DFT results

Q: What does r2SCAN give for tetragonal Ba<sub>2</sub>CaPd<sub>4</sub>Sn<sub>3</sub> [#115]?
A: The optical reflectivity R at 450 nm is 40 %, the optical reflectivity R at 550 nm is 45 %, the optical reflectivity R at 633 nm is 55 % and the optical reflectivity R at 650 nm is 56 %.

Q: What does r2SCAN give for BaPtAl4Ge2 [R-3m]?
A: The reflection dip wavelength λ<sub>dip</sub> is 690 nm and the reflectance at the dip is 42 %.

Q: What does r2SCAN with HSE06 band edges give for a zirconium-for-scandium substitution (Zr<sub>Sc</sub>) in cubic double perovskite Ba<sub>2</sub>ScTaO<sub>6</sub> (in the growth environment that most promotes this defect) (remark: further charges may be stable)?
A: The defect formation enthalpy with the Fermi energy at midgap is -1.91 eV.

Task: estimate the r2SCAN result for tetragonal Mg<sub>4</sub>IrPd<sub>3</sub> [#123].
Answer: bulk modulus K 117 GPa

Task: estimate the r2SCAN with HSE06 band edges result for P on Al's site in Al7BN8 [Cm] (site 4b at 0.26 0.25 0.51) (remark: further charges may be stable).
Answer: mean energy of the phonons coupled to hole capture by a centre of charge -2 96 meV

Q: What does r2SCAN give for orthorhombic Pr<sub>5</sub>Si<sub>3</sub>N<sub>9</sub> [#64] (remark: 4f levels left out)?
A: The ΔE<sub>hull</sub> is 0.0 meV per atom and the density is 6.34 g cm⁻³.

Task: estimate the SevenNet-l3i5+D3(BJ) (machine-learned potential) result for InSbS [Cm].
Answer: Hill-averaged shear modulus G<sub>H</sub> 13.41 GPa, Young's modulus (Voigt–Reuss–Hill average) 35.24 GPa and ν (Hill average) 0.314

Task: estimate the rVV10 result for ZrMoSe4 [C2/m].
Answer: frequency of the lowest Γ-point optical mode (negative values denote imaginary frequencies) 77.89 cm⁻¹